DFT results

Ca3PdBi3 (C2/m, #12)
functional: r2SCAN+rVV10
E_hull: 63 meV per atom
cohesive energy per atom: 3.50 eV atom⁻¹
total DOS at the Fermi energy: 0.37 per eV per atom
Sommerfeld constant without mass enhancement: 6.09 mJ/(mol K²)
density: 7.11 g/cm³
heat of formation with spin-orbit effects included: -0.810 eV atom⁻¹

Sc8PtAl2 (Immm, #71)
functional: DFT-r2SCAN
E_hull: 74 meV per atom
cohesive energy per atom: 4.53 eV atom⁻¹
total DOS at the Fermi energy: 0.63 per eV per atom
Sommerfeld constant without mass enhancement: 16.4 mJ/(mol K²)
density: 4.25 g/cm³
heat of formation with spin-orbit effects included: -0.426 eV atom⁻¹

TaSi2C3 (P3m1)
functional: DFT-PBEsol
softest optical mode frequency at q = 0 (negative if unstable): 83.44 cm⁻¹
average linear thermal expansion coefficient at 300 K: 2.241 10⁻⁶/K
mode-averaged Grüneisen parameter at T = 300 K: 0.617
Cp at 300 K: 97.44 J/(mol K)
S_298.15: 85.92 J/(mol K)

YCr2GeSi (I4mm)
functional: PBEsol+DMFT
remark: not the ground state
Sommerfeld coefficient γ: 42.170 mJ/(mol K²)

Ru2PtAl3 (Cmmm, #65)
functional: PBEsol+DMFT
Sommerfeld coefficient γ: 3.198 mJ/(mol K²)

PdPt2Si4 (R-3m, #166), biaxially strained by -0.8% in the (0001) plane
functional: PBEsol+DMFT
Sommerfeld coefficient γ: 5.530 mJ/(mol K²)

Zr5In (P-62m, #189)
functional: DFT-r2SCAN
E_hull: 64 meV per atom
cohesive energy per atom: 5.28 eV atom⁻¹
total DOS at the Fermi energy: 0.72 per eV per atom
Sommerfeld constant without mass enhancement: 10.14 mJ/(mol K²)
density: 6.86 g/cm³

Ta2NbMo3 (P4/mmm, #123)
functional: DFT-r2SCAN
E_hull: 2 meV per atom
cohesive energy per atom: 6.72 eV atom⁻¹
total DOS at the Fermi energy: 0.56 per eV per atom
Sommerfeld constant without mass enhancement: 7.92 mJ/(mol K²)
density: 12.35 g/cm³
heat of formation with spin-orbit effects included: -0.182 eV atom⁻¹

Zr3PbO (Cmcm)
functional: DFT-r2SCAN
E_hull: 120 meV per atom
cohesive energy per atom: 5.80 eV atom⁻¹
total DOS at the Fermi energy: 0.71 per eV per atom
Sommerfeld constant without mass enhancement: 8.35 mJ/(mol K²)
density: 8.84 g/cm³
heat of formation with spin-orbit effects included: -1.264 eV atom⁻¹

Ni21SnB20 (Pm-3m, #221)
functional: DFT-r2SCAN
E_hull: 14 meV per atom
cohesive energy per atom: 5.59 eV atom⁻¹
total DOS at the Fermi energy: 0.49 per eV per atom
Sommerfeld constant without mass enhancement: 48.3 mJ/(mol K²)
density: 7.18 g/cm³
heat of formation with spin-orbit effects included: -0.233 eV atom⁻¹

CaTi4Sn3O12 (Pmmn, #59)
functional: r2SCAN, harmonic, at constant volume
harmonic heat capacity CV at 298 K (r2SCAN): 392 J/(mol K)

Ag12ZnAl3 (P4/mmm)
functional: DFT-r2SCAN
E_hull: 43 meV per atom
cohesive energy per atom: 2.94 eV atom⁻¹
total DOS at the Fermi energy: 0.29 per eV per atom
Sommerfeld constant without mass enhancement: 10.9 mJ/(mol K²)
density: 9.00 g/cm³

TiTaSi (P4/nmm, #129)
functional: PBEsol+DMFT
Sommerfeld coefficient γ: 4.482 mJ/(mol K²)

Ni5Pt7 (C2, #5)
functional: DFT-r2SCAN
E_hull: 48 meV per atom
cohesive energy per atom: 5.33 eV atom⁻¹
total DOS at the Fermi energy: 1.06 per eV per atom
Sommerfeld constant without mass enhancement: 29.9 mJ/(mol K²)
density: 16.85 g/cm³
heat of formation with spin-orbit effects included: -0.073 eV atom⁻¹

Ti4NiSi (P4/mcc)
functional: DFT-r2SCAN
E_hull: 32 meV per atom
cohesive energy per atom: 5.14 eV atom⁻¹
total DOS at the Fermi energy: 0.80 per eV per atom
Sommerfeld constant without mass enhancement: 11.34 mJ/(mol K²)
density: 5.05 g/cm³

B1 scandium monoantimonide (ScSb)
functional: r2SCAN, harmonic, at constant volume
harmonic heat capacity CV at 298 K (r2SCAN): 47.4 J/(mol K)

VWNiIr (Pmmm, #47)
functional: DFT-r2SCAN
E_hull: 57 meV per atom
cohesive energy per atom: 6.38 eV atom⁻¹
total DOS at the Fermi energy: 0.53 per eV per atom
Sommerfeld constant without mass enhancement: 5.04 mJ/(mol K²)
density: 15.16 g/cm³
heat of formation with spin-orbit effects included: -0.271 eV atom⁻¹

Ra4LaMn3O12 (R-3m)
functional: r2SCAN+U
E_hull: 24 meV per atom
total DOS at the Fermi energy: 0.58 per eV per atom
Sommerfeld constant without mass enhancement: 27.6 mJ/(mol K²)
density: 7.71 g/cm³
heat of formation with spin-orbit effects included: -2.605 eV atom⁻¹

Co2PdP (Cmcm)
functional: DFT-r2SCAN
E_hull: 104 meV per atom
cohesive energy per atom: 4.54 eV atom⁻¹
total DOS at the Fermi energy: 0.46 per eV per atom
Sommerfeld constant without mass enhancement: 4.36 mJ/(mol K²)
density: 8.94 g/cm³

TaNb6Ge (R-3m, #166)
functional: DFT-r2SCAN
E_hull: 91 meV per atom
cohesive energy per atom: 6.41 eV atom⁻¹
total DOS at the Fermi energy: 0.76 per eV per atom
Sommerfeld constant without mass enhancement: 14.32 mJ/(mol K²)
density: 9.56 g/cm³
heat of formation with spin-orbit effects included: -0.104 eV atom⁻¹

Ni2In3 crystal
functional: DFT-r2SCAN
volume change on formation from the elements: -11.88 %
heat of formation (ΔH_form): -107.50 kJ/mol
energy above the convex hull of competing phases: -9.85 kJ/mol

TiAl4 (I4/mmm, #139)
functional: DFT-PBEsol
softest optical mode frequency at q = 0 (negative if unstable): 88.44 cm⁻¹
average linear thermal expansion coefficient at 300 K: 14.37 10⁻⁶/K
mode-averaged Grüneisen parameter at T = 300 K: 1.746
Cp at 300 K: 116.70 J/(mol K)
S_298.15: 127.50 J/(mol K)

ScAg2 (Cmcm, #63)
functional: DFT-r2SCAN
E_hull: 100 meV per atom
cohesive energy per atom: 3.45 eV atom⁻¹
total DOS at the Fermi energy: 0.51 per eV per atom
Sommerfeld constant without mass enhancement: 3.60 mJ/(mol K²)
density: 7.66 g/cm³

NiCuSn (I4/mmm, #139)
functional: DFT-PBEsol
softest optical mode frequency at q = 0 (negative if unstable): 97.72 cm⁻¹
average linear thermal expansion coefficient at 300 K: 13.28 10⁻⁶/K
mode-averaged Grüneisen parameter at T = 300 K: 1.998
Cp at 300 K: 73.86 J/(mol K)
S_298.15: 106.56 J/(mol K)

TiMn3Pt12 (P4/mmm)
functional: DFT-r2SCAN
E_hull: 3 meV per atom
cohesive energy per atom: 5.79 eV atom⁻¹
total DOS at the Fermi energy: 0.72 per eV per atom
Sommerfeld constant without mass enhancement: 27.2 mJ/(mol K²)
density: 17.7 g/cm³
heat of formation with spin-orbit effects included: -0.607 eV atom⁻¹

TiTa2C3 (Immm)
functional: DFT-r2SCAN
equilibrium volume at 300 K: 10.90 Å3/atom
density ρ at T = 300 K: 11.32 g/cm³
bulk modulus K0 in the static approximation: 313 GPa
inverse compressibility at 0 K: 307 GPa
inverse compressibility at 300 K: 304 GPa
constant-pressure heat capacity at 300 K: 111.0 J/(mol K)

BaCoZn3 (Pm-3m, #221)
functional: PBEsol+DMFT
Sommerfeld coefficient γ: 8.045 mJ/(mol K²)

amorphous As22In18Se60
functional: r2SCAN+rVV10
remark: a learned potential made the glass
vibrational entropy at 300 K: 5.05 k_B per atom
zero-point energy: 24.7 meV per atom

Ta5Mo (C2/m, #12)
functional: PBEsol+DMFT
Sommerfeld coefficient γ: 14.082 mJ/(mol K²)

KAlSiS4 (I-4, #82)
functional: r2SCAN+rVV10
CV,m at 50 K: 39.9 J/(mol K)
CV,m at 100 K: 80.5 J/(mol K)
CV,m at 200 K: 127.4 J/(mol K)
CV,m at 298 K: 148.4 J/(mol K)
CV,m at 600 K: 167.3 J/(mol K)
CV,m at 1000 K: 171.5 J/(mol K)

Ag3Sn with Pb on 1 of 6 Sn sites
functional: DFT-r2SCAN
volume change on formation from the elements: -4.92 %
heat of formation (ΔH_form): 0.000708 eV/atom
energy above the convex hull of competing phases: 0.011 eV/atom

amorphous Hf0.45Zr0.37Sc0.18O1.91
functional: r2SCAN+rVV10
remark: a learned potential made the glass
vibrational entropy at 300 K: 2.31 k_B per atom
zero-point energy: 68.1 meV per atom